DFT results

HSE06 hybrid DFT run on Hg2NI in P6_3/mmc finished: computed band gap = 1.5 eV